First-principles data

| Crystal | Symmetry | Theory | Volume of the unit cell [Å³] | Number of atoms in the cell |
|---|---|---|---|---|
| Ga2Te4Se | C2/m | rVV10 | 440.6 | 14 |